Calculations on SnTl₂GeCl₆ (space group Cm) with r2SCAN+rVV10 yield a calculated band gap Eg of 3.17 eV.